Simulation summary

At the G0W0@r2SCAN level, Ti$_{4}$Mo$_{3}$ (R-3) (start: r²SCAN) shows a lifetime of electrons at 2 eV by G0W0 of 5.8 fs, an inelastic mean free path of electrons at 2 eV by G0W0 of 1.7 nm, a lifetime of holes at 2 eV by G0W0 of 3.5 fs, an inelastic mean free path of holes at 2 eV by G0W0 of 0.6 nm and an inelastic mean free path of electrons at 5 eV by G0W0 of 0.6 nm.